First-principles data

| compound | space group | system | theory | volume [Å³/atom] |
|---|---|---|---|---|
| Rb2SrCaAsP | Pm | +3% uniaxial strain along [100] | DFT (PBEsol) | 35.6 |